Calculated properties

VW in Cmmm, no. 65
functional: Eliashberg theory (on r²SCAN's linear response, with PBEsol's spin-orbit correction)
product of λ and the phonons' mean square energy: 296 meV²
logarithmic mean energy of the phonons that couple in r2SCAN, with any correction for spin-orbit coupling: 19.9 meV